DFT results

Q: What does DFT (r2SCAN) give for Sc2HfPt9 (P4/mmm)?
A: The real part of the dielectric constant at a wavelength of 633 nm is 24 and the imaginary part of the dielectric function at 633 nm is 32.

Q: What does r²SCAN+rVV10 give for Tb₂TeS₂ (Immm, no. 71)?
A: The mh* (∥ a) is 0.22 m₀, the hole effective mass along the c axis is 0.98 m₀ and the mh* along b is 1.7 m₀.

Task: estimate the derived from HSE06, and from the study of doping limits (r²SCAN, against HSE06's band edges) result for RbSrCaNF2 (P3m1).
Answer: separation of the n-type and p-type Fermi-level pinning energies 0.18 eV

Q: What does DFT (r2SCAN) give for FeGaAl (Pmmm, no. 47)?
A: The zz component of the Ga electric-field-gradient tensor in its principal axis system is 16.2 ×10²¹ V/m², the electric field gradient asymmetry η at the gallium nucleus is 0.66, the Ga quadrupolar coupling constant CQ (absolute value) is 67.2 MHz and the highest nuclear quadrupole resonance frequency of gallium is 36.0 MHz.

Q: What does r²SCAN+rVV10 give for Te₂SO₇ (Pmn2₁, no. 31)?
A: The magnetic moment per atom is 0.0 μB/atom.

Q: What does r²SCAN+rVV10 give for hexagonal Nb₃S₄(101̄0)/hexagonal Zn(0001)?
A: The ideal work of separation (W_sep) is 1.33 J/m2, the shortest interfacial contact distance is 2.39 angstrom and the work function of Nb₃S₄ minus that of Zn is -0.639 eV.

Task: estimate the DFT (r2SCAN) result for CaSrZnN₂ (I4mm, no. 107).
Answer: V/N 18 A^3/atom

Q: What does r²SCAN+rVV10 give for amorphous Zn57Si22Sn21 oxide (remark: a learned potential made the glass)?
A: The Born effective charge averaged over O atoms is -1.93 e, the Born effective charge averaged over Si atoms is 3.27 e, the Born effective charge averaged over Sn atoms is 3.86 e and the Born effective charge averaged over Zn atoms is 2.15 e.

Q: What does r²SCAN+rVV10 give for chlorine (Cmce, no. 64)?
A: The zz component of the Cl electric-field-gradient tensor in its principal axis system is 53.5 ×10²¹ V/m², the electric field gradient asymmetry η at the chlorine nucleus is 0.09, the Cl quadrupolar coupling constant CQ (absolute value) is 106 MHz and the highest nuclear quadrupole resonance frequency of chlorine is 52.9 MHz.

Task: estimate the DFT (r2SCAN) result for the (22-1) surface of CsRb2LuTe3 (C2/m).
Answer: surface formation energy 0.2 J/m2

Task: estimate the DFT-PBEsol result for a (100)-oriented EuHfS₃ surface (Pnma, no. 62) (thickness t = 14.1 Å).
Answer: WF 4.3 eV

Q: What does r²SCAN+rVV10 give for a-Ge₁₄S₁₆Se₅₀Si₂₀ (remark: a learned potential made the glass; this method failed its lab check; its conductivities tend to be low)?
A: The Allen–Feldman thermal conductivity κAF at 300 K is 0.150 W m-1 K-1 and the 300 K thermal diffusivity is 0.125 mm²/s.